Computed values

| crystal | method | highest phonon energy ħω_max [meV] |
|---|---|---|
| CrB-type TaB | PBEsol + spin-orbit coupling | 84 |